- rocksalt ZnO: DFT-LDA conventional cell volume 75.44 Å³, number of atoms in the cell 8, volume per atom 9.430 Å³
- ScAlSn in #63: r²SCAN conventional cell volume 254.2 Å³, number of formula units Z 4
- Ti₂Mo₂GeSi in #99: GGA-PBEsol conventional cell volume 88.69 Å³, number of formula units Z 1
- BeGa2S4 in I-4: r²SCAN+rVV10 conventional cell volume (14 atoms) 265.2 Å³